AuO (C2/c), at 600 K | DFT (r2SCAN) | median speed (heat carriers along the worst direction): 0.98 km/s | median lifetime (heat carriers along the worst direction): 11 ps
gold monosulfide (No. 12), temp. 600 K | r2SCAN+rVV10 | median speed (heat carriers along the worst direction): 0.69 km/s | median lifetime (heat carriers along the worst direction): 19 ps
KPrPdO3 (No. 12), temp. 300 K | DFT (r2SCAN) | median speed (heat carriers along the worst direction): 1.7 km/s | median lifetime (heat carriers along the worst direction): 14 ps
Y2Ti2O5Te2 (I4/mmm), at 300 K | r2SCAN+rVV10 | median speed (heat carriers along the best direction): 2.2 km/s | median lifetime (heat carriers along the best direction): 10 ps
CdI2-type zirconium(IV) selenide, temp. 300 K | r2SCAN+rVV10 | median speed (heat carriers along the best direction): 2.3 km/s | median lifetime (heat carriers along the best direction): 16 ps
Ta2PdSe2S4 (No. 12), temp. 600 K | r2SCAN+rVV10 | median speed (heat carriers along the best direction): 2.8 km/s | median lifetime (heat carriers along the best direction): 13 ps
Y2TeO6 (No. 14), temp. 300 K | DFT (r2SCAN) | median speed (heat carriers along the worst direction): 2.1 km/s | median lifetime (heat carriers along the worst direction): 8.3 ps
Ca3Ga2P4 (No. 58), temp. 600 K | DFT (r2SCAN) | median speed (heat carriers along the best direction): 2.6 km/s | median lifetime (heat carriers along the best direction): 4.0 ps